1. Ti6Ir7Ga16 [Fm-3m]: r²SCAN cell volume (116 atoms) 1783 Å³, volume per atom 15.37 Å³
2. Ag4Al [Immm]: HSE06 cell volume (10 atoms) 171.7 Å³